* periclase (MgO), titanium–vacancy complex (Ti$_\text{Mg}$–v$_\text{Mg}$): hybrid DFT (HSE06) (remark: shallow levels aren't counted) highest stable charge 2 e, lowest stable charge -2 e
* zinc-blende ZnSe (space group #216), indium–vacancy complex (In$_\text{Zn}$–v$_\text{Zn}$): hybrid DFT (HSE06) (remark: the host may rearrange around In_Zn–v_Zn(+1); shallow levels aren't counted) highest stable charge 1 e